Computed values

formula; symmetry; method; mean linear thermal expansion coefficient at 300 K within the full quasi-harmonic approximation (r2SCAN) [ppm/K]; fraction of the positive contribution to thermal expansion canceled by modes with negative Grüneisen parameters at 300 K (r2SCAN) [%]
CaPd₂Si; Pnma; r2SCAN; 14.4; 0.00